Calculated properties

## ordered Sc0.75Ga0.25N (space group Cmmm, No. 65), (010) plane strained biaxially by -0.5%
hybrid DFT (HSE06) results
calculated Eg: 1.58 eV

## Cs2SrCd2S4 (space group C2/m, No. 12)
hybrid DFT (HSE06) results
calculated Eg: 2.96 eV

## Na4ScPu3S8 (space group R-3m, No. 166)
hybrid DFT (HSE06) results
calculated Eg: 2.12 eV

## CaGaP2O8 (space group C2/m), on the lattice of BaGaP2O8
AM05 results
calculated Eg: 0.00 eV

## CaAg2S4 (space group I4_1/a, No. 88)
hybrid DFT (HSE06) results
calculated Eg: 0.33 eV

## NaPm(SO4)2 (space group P2_1/m, No. 11)
hybrid DFT (HSE06) results
remark: 4f levels left out
calculated Eg: 7.17 eV

## Fr2NaEuF6 (space group Fm-3m, No. 225)
DFT (r2SCAN) results
calculated Eg: 0.94 eV

## LiBSe2 (space group I-42d, No. 122), -1.5% uniaxial deformation along [001], cell otherwise fixed
DD-r2SCANH results
calculated Eg: 3.20 eV